{"formula": "V3Co", "sg": "Pm-3n", "xc": "DFT (r2SCAN)", "imaginary part of the interband dielectric function at 0.5 eV": 99, "imaginary part of the interband dielectric function at 0.75 eV": 80, "imaginary part of the interband dielectric function at 1 eV": 64, "imaginary part of the interband dielectric function at 1.25 eV": 63, "imaginary part of the interband dielectric function at 1.5 eV": 63, "imaginary part of the interband dielectric function at 2 eV": 43}
{"formula": "Cr₂DyGe₂", "sg": "#139", "xc": "DFT (r2SCAN)", "imaginary part of the interband dielectric function at 3 eV": 18, "imaginary part of the interband dielectric function at 5 eV": 8.3}
{"formula": "RhCoMnSb", "sg": "#216", "xc": "DFT (r2SCAN)", "imaginary part of the interband dielectric function at 3 eV": 14, "imaginary part of the interband dielectric function at 5 eV": 8.2}
{"formula": "Pd₃SrB", "sg": "#107", "xc": "DFT (r2SCAN)", "imaginary part of the interband dielectric function at 0.5 eV": 1.4, "imaginary part of the interband dielectric function at 0.75 eV": 13, "imaginary part of the interband dielectric function at 1 eV": 23, "imaginary part of the interband dielectric function at 1.25 eV": 31, "imaginary part of the interband dielectric function at 1.5 eV": 20, "imaginary part of the interband dielectric function at 2 eV": 21}
{"formula": "Ti3Pd5", "sg": "P4/mmm", "xc": "DFT (r2SCAN)", "imaginary part of the interband dielectric function at 3 eV": 21, "imaginary part of the interband dielectric function at 5 eV": 8.8}
{"formula": "Y3Pd2Al7", "sg": "R-3m", "xc": "DFT (r2SCAN)", "imaginary part of the interband dielectric function at 0.5 eV": 64, "imaginary part of the interband dielectric function at 0.75 eV": 35, "imaginary part of the interband dielectric function at 1 eV": 24, "imaginary part of the interband dielectric function at 1.25 eV": 17, "imaginary part of the interband dielectric function at 1.5 eV": 15, "imaginary part of the interband dielectric function at 2 eV": 19}
{"formula": "ordered Mg₀.₃₇₅Zn₀.₆₂₅", "sg": "#65", "xc": "DFT (r2SCAN)", "imaginary part of the interband dielectric function at 0.5 eV": 170, "imaginary part of the interband dielectric function at 0.75 eV": 101, "imaginary part of the interband dielectric function at 1 eV": 42, "imaginary part of the interband dielectric function at 1.25 eV": 28, "imaginary part of the interband dielectric function at 1.5 eV": 25, "imaginary part of the interband dielectric function at 2 eV": 18}
{"formula": "Bi₁₂Rh₄Ca", "sg": "#204", "xc": "r2SCAN+rVV10", "imaginary part of the interband dielectric function at 3 eV": 15, "imaginary part of the interband dielectric function at 5 eV": 6.2}
{"formula": "AgRh₂Ca₃", "sg": "#123", "xc": "DFT (r2SCAN)", "imaginary part of the interband dielectric function at 3 eV": 4.3, "imaginary part of the interband dielectric function at 5 eV": 7.1}
{"formula": "ordered Ni₃Ge₀.₅Si₀.₅", "sg": "#123", "xc": "DFT (r2SCAN)", "imaginary part of the interband dielectric function at 0.5 eV": 21, "imaginary part of the interband dielectric function at 0.75 eV": 38, "imaginary part of the interband dielectric function at 1 eV": 66, "imaginary part of the interband dielectric function at 1.25 eV": 80, "imaginary part of the interband dielectric function at 1.5 eV": 56, "imaginary part of the interband dielectric function at 2 eV": 29}
{"formula": "Zn₂Au₄ZrY", "sg": "#123", "xc": "DFT (r2SCAN)", "imaginary part of the interband dielectric function at 0.5 eV": 91, "imaginary part of the interband dielectric function at 0.75 eV": 43, "imaginary part of the interband dielectric function at 1 eV": 27, "imaginary part of the interband dielectric function at 1.25 eV": 19, "imaginary part of the interband dielectric function at 1.5 eV": 15, "imaginary part of the interband dielectric function at 2 eV": 13}